B1 Ge1 K1 S4 in P2₁
functional: r2SCAN meta-GGA
unit cell volume: 663.3 Å³
number of atoms in the cell: 28